(100)-oriented tetragonal Lu2Ge2O7 surface, outermost layer O, subsurface O, O and LuGeO by r²SCAN → Δz of surface O (positive away from the slab center) 0.01 angstrom
(10-10)-oriented Sc2O2S surface in P63/mmc, #194, outermost layer half a layer of S, subsurface ScO by r²SCAN → Δz of surface S (positive away from the slab center) 0.04 angstrom
(20-1)-oriented Mn2Fe surface in C2/c, #15, outermost layer Mn, subsurface Fe, Mn and Mn by r²SCAN → Δz of surface Mn (positive away from the slab center) 0.03 angstrom
(110)-oriented Mg3V2O8 surface in Cmce, #64, outermost layer O, subsurface half a layer of O and MgVO by r²SCAN → Δz of surface O (positive away from the slab center) 0.11 angstrom
(010)-oriented BaCaSn2O6 surface in Pmn21, #31, outermost layer 2 O, subsurface BaSn2O by r²SCAN → Δz of surface O (positive away from the slab center) -0.30 angstrom
TaTe2 in C2/m, (101) surface, ending in Te over Te, Ta, Te and Ta by r2SCAN+rVV10 → Δz of surface Te (positive away from the slab center) -0.82 angstrom
(001)-oriented BaCuO2 surface in Cmcm, #63, outermost layer BaCuO2, subsurface BaCuO2, pattern: 2 of 2 that end so by r²SCAN → Δz of surface Cu (positive away from the slab center) -0.12 angstrom, Δz of surface O (positive away from the slab center) -0.09 angstrom, Δz of surface Ba (positive away from the slab center) 0.00 angstrom
(101)-oriented YRh2B2C surface in I4/mmm, #139, outermost layer half a layer of Y, subsurface Rh by r²SCAN → Δz of surface Y (positive away from the slab center) -0.44 angstrom
NbFeGe in Amm2, (120) surface, ending in half a plane of Fe over Nb by r²SCAN → Δz of surface Fe (positive away from the slab center) -0.27 angstrom
(11-20)-oriented GaAlAsP surface in R3m, #160, outermost layer GaAlAsP, subsurface GaAlAsP by r²SCAN → Δz of surface Ga (positive away from the slab center) -0.49 angstrom, Δz of surface Al (positive away from the slab center) -0.40 angstrom, Δz of surface As (positive away from the slab center) 0.32 angstrom, Δz of surface P (positive away from the slab center) 0.08 angstrom
(10-1)-oriented Bi2S6O21 surface in P-1, #2, outermost layer O, subsurface O (out of S2O2), O, O, S2O (out of S2O2) and 2 O by r²SCAN → Δz of surface O (positive away from the slab center) 0.10 angstrom
(131)-oriented C49 TiGe2 surface, outermost layer TiGe, subsurface 2 Ge by r²SCAN → Δz of surface Ge (positive away from the slab center) 0.14 angstrom, Δz of surface Ti (positive away from the slab center) -0.25 angstrom